DFT results

RbCuSb₂Te₄ [No. 11]
functional: r2SCAN+rVV10
volume of the unit cell (Z = 2): 523.5 Å³
volume per atom: 32.72 Å³

Rb [Im-3m]
functional: optB88-vdW
cell volume V: 169.6 Å³
number of atoms in the cell: 2